Simulation summary

## alpha-Cr2O3
r2SCAN+U results
ρ: 5.20 g/cm^3
E_hull (compound itself excluded from the hull): -156 meV/atom
experiment: density 5.225 g/cm³ (corundum, 298 K, X-ray density)

## BaPaPN4 (space group P2_1/m)
r2SCAN meta-GGA results
electric field gradient Vzz at Ba: 10.5 ×10²¹ V/m²
EFG asymmetry parameter η at the Ba site: 0.92
magnitude of the Ba quadrupole coupling constant: 60.2 MHz
highest ν_NQR(Ba): 34.0 MHz
electric field gradient Vzz at Pa: 39.3 ×10²¹ V/m²
EFG asymmetry parameter η at the Pa site: 0.24

## AgCuHgPbTe4 (space group I-4), on the lattice of AgCuHgGeTe4
r2SCAN meta-GGA results
remark: without LO-TO splitting
highest-frequency Γ mode without LO–TO splitting: 198 cm^-1

## La0.5Pb0.5S (space group Fm-3m), random mixed crystal
r2SCAN+rVV10 results
energy of mixing: 54.5 meV/atom
regular solution parameter Ω: 0.436 eV per shared site
ρ: 6.36 g/cm^3
excess volume over the linear Vegard interpolation between end members: 4.2 %

## Y4GaTe2S (space group P2/m)
r2SCAN+rVV10 results
DOS at EF: 0.39 per eV per atom

## Rb2ScPuTe4 (space group P2/m)
r2SCAN+rVV10 results
Sc–Te nearest-neighbor distance: 2.98 angstrom
Pu–Te nearest-neighbor distance: 3.13 angstrom
Rb–Te nearest-neighbor distance: 3.55 angstrom

## UPuO4 (space group R-3m)
r2SCAN+U shifted to the HSE06 gap results
computed excess of the optical onset over the energy gap: 0.17 eV
absorption threshold for vertical transitions at α = 10 μm⁻¹: 1.27 eV
α_dir(589 nm): 2.4 per μm
ideal PCE at 0.5 μm absorber thickness (direct transitions only): 26.7 %

## Mg3Zn3Al8 (space group Immm)
r2SCAN meta-GGA results
real part of the relative permittivity at 633 nm: -34
imaginary dielectric function ε2(633 nm): 43

## CsRbGeO2S (space group C2/m)
r2SCAN meta-GGA results
formation energy: -1.6 eV per atom

## C3H4KN3O4 (space group C2/m)
r2SCAN+rVV10 results
elastic tensor component C44: 2.4 GPa
elastic tensor component C55: 25.2 GPa
elastic tensor component C66: 4.2 GPa
elastic tensor component C15: 20.1 GPa
elastic tensor component C25: 1.2 GPa
elastic tensor component C35: 6.3 GPa

## Rb3SBr (space group Pnma)
r2SCAN+rVV10 results
effective electron mass in the b direction: 0.38 m0
me* along a: 0.38 m0
electron effective mass along [001]: 0.40 m0

## LaPd6P4 (space group P-6m2)
r2SCAN meta-GGA results
imaginary part of the interband dielectric function at 0.5 eV: 75
imaginary part of the interband dielectric function at 0.75 eV: 52
imaginary part of the interband dielectric function at 1 eV: 39
imaginary part of the interband dielectric function at 1.25 eV: 24
imaginary part of the interband dielectric function at 1.5 eV: 17
imaginary part of the interband dielectric function at 2 eV: 11